At the r²SCAN with HSE06 band edges level, Sr on Zn's site in SrZn2(AsO4)2 [P21/c] (site 4e at 0.43 0.07 0.72, in the growth that favours it most) (remark: further charges may be stable) shows a formation energy with the Fermi level at midgap of 1.20 eV.